Simulation summary

Q: What does r2SCAN+U+rVV10 give for KHgMnCl5 in C2/c?
A: The E_f is -1.43 eV per atom.

Task: estimate the PBE0 result for a complex of Be substituting for Ga and a Ga monovacancy (Be_Ga–V_Ga) in beta-gallium oxide in No. 12 (remark: Be_Ga–v_Ga(0) can rearrange into a lower defect; Be_Ga–v_Ga can rearrange into a lower defect).
Answer: metastable (0/-) level relative to the valence band maximum 2.12 eV

Q: What does r2SCAN+U give for In3WO7 in P1?
A: The 24 component of the elastic stiffness tensor in Voigt notation is -0.1 GPa, the 25 component of the elastic stiffness tensor in Voigt notation is 0.7 GPa, the 26 component of the elastic stiffness tensor in Voigt notation is 7.1 GPa, the 34 component of the elastic stiffness tensor in Voigt notation is 1.2 GPa, the 35 component of the elastic stiffness tensor in Voigt notation is 2.2 GPa and the 36 component of the elastic stiffness tensor in Voigt notation is -13.2 GPa.

Task: estimate the HSE06 result for As on Si's site next to interstitial O in 4H-SiC in P63mc.
Answer: binding energy (positive means attraction) for As_Si^+ + O_i^0 → (As_Si–O_i)^+ 0.07 eV and binding energy (positive means attraction) for As_Si^+ + O_i^2- → (As_Si–O_i)^- 0.72 eV